DFT results

1. wurtzite AlN in P63mc, S on N's site next to interstitial N: PBE0 (remark: the host may rearrange around S_N–N_i(-2)) transition level above valence band (0/-2) 4.91 eV